AgScCr₂O₇ in C2
functional: HSE06
calculated smallest valence-to-conduction band separation at the same k-point: 1.55 eV

Cu₂CdGeTe₂Se₂ in C2
functional: HSE06
calculated smallest valence-to-conduction band separation at the same k-point: 0.79 eV

krypton difluoride in I4/mmm
functional: PBE0
calculated smallest valence-to-conduction band separation at the same k-point: 6.50 eV
ρ: 3.06 g/cc
formation energy with respect to competing phases: 64 meV per atom
measured: KrF2 (tetragonal): density = 3.24 g/cm³ (298 K)

Sr₃CaPtO₆ in R3̄c
functional: HSE06
calculated smallest valence-to-conduction band separation at the same k-point: 4.16 eV
calculated fundamental gap including spin–orbit effects: 4.14 eV
calculated spin-orbit-corrected direct band-gap energy: 4.14 eV